Calculated properties

Calculations on O4TaV (space group I4_1md, No. 109) with GW (G0W0@r²SCAN) yield an absolute energy difference between the majority- and minority-spin VBMs of 2.56 eV, an absolute energy difference between the majority- and minority-spin CBMs of 0.62 eV, a quasiparticle renormalization factor Z at the VBM of 0.62 and a Z_CBM of 0.63.